## GaAlNP (Pmn2_1)
MACE-MPA-0 (machine-learned potential) results
cell volume V (8 atoms): 124.7 Å³

## GaLiNaCsAs2 (Pbcm)
r2SCAN results
cell volume V (24 atoms): 607.9 Å³

## ordered ZnMo0.5W0.5S4 (P2)
optB88-vdW results
cell volume V: 250.7 Å³
number of atoms in the cell: 12

## VTiSr2O6 (P4/mmm)
r2SCAN results
cell volume V: 116.8 Å³
number of formula units Z: 1

## TlLi2AsSeS3 (Cm)
MS-PBEl results
cell volume V (Z = 2): 389.9 Å³

## La3P2S (C2/m)
HSE06 results
cell volume V (Z = 2): 321.9 Å³

## BiHgCs (P2_1/m)
r2SCAN results
cell volume V (Z = 2): 281.0 Å³

## Al3TaTi2 (Cmmm)
HSE06 results
cell volume V (Z = 2): 193.6 Å³

## Be2Zr (P6/mmm)
r2SCAN+rVV10 results
cell volume V: 40.77 Å³
number of formula units Z: 1
volume per atom: 13.59 Å³

## monoclinic CoGe (C2/m)
LDA results
cell volume V: 200.1 Å³
number of formula units Z: 8

## VHfN2 (P3m1)
PBE results
cell volume V (Z = 3): 123.9 Å³

## Na2Mg6C7O21 (P-3)
HSE06 results
cell volume V (72 atoms): 694.1 Å³
volume per atom: 9.640 Å³

## zinc-blende InSb (F-43m)
HSE06+D3 results
cell volume V: 267.4 Å³
number of formula units Z: 4
volume per atom: 33.42 Å³

## Y2La3Si3 (P6_3/mcm)
r2SCAN results
cell volume V (16 atoms): 445.4 Å³

## MoCu2O4 (I4_1/a)
r2SCAN+U results
cell volume V: 501.2 Å³
number of formula units Z: 4
volume per atom: 17.90 Å³

## sinoite (Si2N2O)
PET-OMat-S (machine-learned potential) results
cell volume V (20 atoms): 243.2 Å³
volume per atom: 12.16 Å³

## CdEuGeS4 (Ama2)
r2SCAN+D4 results
cell volume V: 661.9 Å³
number of formula units Z: 4

## RhTe (R-3m)
r2SCAN+rVV10 results
cell volume V (hexagonal axes): 261.5 Å³
number of atoms in the cell: 12
volume per atom: 21.79 Å³

## Rh3CoAs4 (Pm)
r2SCAN results
cell volume V (Z = 1): 120.1 Å³

## AlY3N4 (R3m)
HISS results
cell volume V (hexagonal axes): 386.9 Å³
number of formula units Z: 3

## Li2ZnSiS2Te2 (C2)
r2SCAN results
cell volume V: 375.4 Å³
number of atoms in the cell: 16

## Cu2As3P (R-3)
r2SCAN results
cell volume V (hexagonal axes, 36 atoms): 604.4 Å³

## antifluorite Na2O
LAK results
cell volume V (Z = 4): 163.8 Å³

## HgCd2Te3 (Cc)
PBEsol results
cell volume V (24 atoms): 822.2 Å³

## SrGdO4 (Cm)
r2SCAN results
cell volume V (12 atoms): 184.7 Å³
volume per atom: 15.39 Å³

## B4P3As (P3m1)
PBEsol results
cell volume V: 96.45 Å³
number of formula units Z: 1
volume per atom: 12.06 Å³

## LiMn2F5 (Cmcm)
PBE+U results
cell volume V: 454.1 Å³
number of atoms in the cell: 32
volume per atom: 14.19 Å³

## FeRuSrO6 (P312)
r2SCAN results
cell volume V (Z = 1): 117.9 Å³

## Au3PdMg6 (P2_1/m)
r2SCAN results
cell volume V: 355.6 Å³
number of formula units Z: 2
volume per atom: 17.78 Å³

## Ga2SSeTe (Cm)
vdW-DF2 results
cell volume V: 295.2 Å³
number of formula units Z: 2

## Sc3InO6 (R3)
PBE results
cell volume V (hexagonal axes, 30 atoms): 368.8 Å³

## GaN (P63/mmc)
LDA results
cell volume V (4 atoms): 59.77 Å³